Ge2La5P2 [Cmce, no. 64] by r²SCAN+rVV10 => plasma frequency 1.81 eV, rms Fermi velocity 2.05 ×10⁵ m/s, resistivity times mean free path 32.9 ×10⁻¹⁶ Ω m², lowest plasma frequency 1.54 eV, highest plasma frequency 1.99 eV, resistivity times mean free path along best axis 27.8 ×10⁻¹⁶ Ω m²
Sc2SeS [R-3m] by r2SCAN => plasma frequency 3.86 eV, rms Fermi velocity 4.79 ×10⁵ m/s, resistivity times mean free path 17.3 ×10⁻¹⁶ Ω m², lowest plasma frequency 2.53 eV, highest plasma frequency 4.38 eV, resistivity times mean free path along best axis 13.8 ×10⁻¹⁶ Ω m²
MgNi3 [R-3m] by r2SCAN => plasma frequency 4.18 eV, rms Fermi velocity 3.37 ×10⁵ m/s, resistivity times mean free path 10.9 ×10⁻¹⁶ Ω m², lowest plasma frequency 3.88 eV, highest plasma frequency 4.33 eV, resistivity times mean free path along best axis 10.5 ×10⁻¹⁶ Ω m²
Bi2Hf3ZnZr3 [P-62m, no. 189] by r2SCAN => plasma frequency 2.52 eV, rms Fermi velocity 3.50 ×10⁵ m/s, resistivity times mean free path 27.2 ×10⁻¹⁶ Ω m², lowest plasma frequency 1.53 eV, highest plasma frequency 3.80 eV, resistivity times mean free path along best axis 11.8 ×10⁻¹⁶ Ω m²
B4YZr [P6/mmm, no. 191] by r2SCAN => plasma frequency 5.18 eV, rms Fermi velocity 7.11 ×10⁵ m/s, resistivity times mean free path 13.5 ×10⁻¹⁶ Ω m², lowest plasma frequency 4.86 eV, highest plasma frequency 5.33 eV, resistivity times mean free path along best axis 12.6 ×10⁻¹⁶ Ω m²
In3MoNi12 [P4/mmm, no. 123] by r2SCAN => plasma frequency 2.06 eV, rms Fermi velocity 2.04 ×10⁵ m/s, resistivity times mean free path 29.7 ×10⁻¹⁶ Ω m², lowest plasma frequency 1.33 eV, highest plasma frequency 2.34 eV, resistivity times mean free path along best axis 23.1 ×10⁻¹⁶ Ω m²
CdHg2Th [Fm-3m, no. 225] by r2SCAN => plasma frequency 4.72 eV, rms Fermi velocity 7.47 ×10⁵ m/s, resistivity times mean free path 17.3 ×10⁻¹⁶ Ω m²
Ca2NiRh3Si4 [P-4m2, no. 115] by r2SCAN => plasma frequency 3.93 eV, rms Fermi velocity 4.08 ×10⁵ m/s, resistivity times mean free path 14.1 ×10⁻¹⁶ Ω m², lowest plasma frequency 2.33 eV, highest plasma frequency 4.53 eV, resistivity times mean free path along best axis 10.8 ×10⁻¹⁶ Ω m²
As4AuIr3La2 [P-4m2, no. 115] by r2SCAN => plasma frequency 3.68 eV, rms Fermi velocity 4.40 ×10⁵ m/s, resistivity times mean free path 18.7 ×10⁻¹⁶ Ω m², lowest plasma frequency 2.88 eV, highest plasma frequency 4.02 eV, resistivity times mean free path along best axis 15.3 ×10⁻¹⁶ Ω m²
La3Ru2Sn7 [Cmmm] by r2SCAN => plasma frequency 2.83 eV, rms Fermi velocity 3.87 ×10⁵ m/s, resistivity times mean free path 25.8 ×10⁻¹⁶ Ω m², lowest plasma frequency 2.03 eV, highest plasma frequency 3.19 eV, resistivity times mean free path along best axis 20.8 ×10⁻¹⁶ Ω m²
LaMnGe2 [Cmcm] by r2SCAN => plasma frequency 2.24 eV, rms Fermi velocity 3.34 ×10⁵ m/s, resistivity times mean free path 36.5 ×10⁻¹⁶ Ω m², lowest plasma frequency 1.94 eV, highest plasma frequency 2.71 eV, resistivity times mean free path along best axis 27.8 ×10⁻¹⁶ Ω m²
AuIr4La8 [R-3m, no. 166] by r2SCAN => plasma frequency 2.47 eV, rms Fermi velocity 2.95 ×10⁵ m/s, resistivity times mean free path 26.4 ×10⁻¹⁶ Ω m², lowest plasma frequency 2.15 eV, highest plasma frequency 2.62 eV, resistivity times mean free path along best axis 24.3 ×10⁻¹⁶ Ω m²